Computed values

crystal	space group	method	remark	top zone-centre optical mode [1/cm]
tetragonal Sc2GaN3	I4/mmm	PBEsol	without LO-TO splitting	647